First-principles data

Crystal; Symmetry; Functional; Result
Ga₇AlN₄P₄; P3m1; PET-OMat-S (machine-learned potential); "unit cell volume 257.3 Å³; number of formula units Z 1; volume per atom 16.08 Å³"
La2Tc3O9; Imma; HSE06; "unit cell volume 730.2 Å³; number of atoms in the cell 56"
Ni2Ir; Cmcm; r2SCAN; "unit cell volume 142.9 Å³; number of atoms in the cell 12"
Sc₅InN₆; P2/m; optPBE-vdW; "unit cell volume 142.1 Å³; number of atoms in the cell 12"
Li₂CdSn; F-43m; HSE06; unit cell volume (16 atoms) 308.9 Å³
HfMoN2; P-6m2; PBEsol; unit cell volume (Z = 1) 42.18 Å³
MnFe₂Zn; P4/mmm; r2SCAN; "unit cell volume 51.28 Å³; number of atoms in the cell 4; volume per atom 12.82 Å³"
BaYF₅; P4/mmm; r2SCAN; unit cell volume (Z = 1) 98.68 Å³
Ca₂ScSbO₆; C2/m; r2SCANh; "unit cell volume 243.8 Å³; number of formula units Z 2"
Ca2Rh2Zn; Immm; r2SCAN+SOC; "unit cell volume 200.4 Å³; number of atoms in the cell 10; volume per atom 20.04 Å³"
Bi₂GeSe₅; P2₁/c; r2SCAN+rVV10; unit cell volume (32 atoms) 958.7 Å³
Mg2CdHgSe4; I-42m; r2SCAN; "unit cell volume 442.6 Å³; number of formula units Z 2"
NbSiC₂; P3m1; PBEsol; "unit cell volume 193.8 Å³; number of atoms in the cell 16"
SrY₃Pd₄; Im-3m; PBEsol; "unit cell volume 342.7 Å³; number of formula units Z 2"
C₅H₁₀CuO₆; P2₁; r2SCAN+rVV10; "unit cell volume 360.4 Å³; number of atoms in the cell 44"
RuCo₃Ni; R3m; PBEsol; "unit cell volume (hexagonal axes) 166.9 Å³; number of formula units Z 3"